CaLa2YFe intermetallic (P4/mmm) by r²SCAN -> cell volume (5 atoms) 168.3 Å³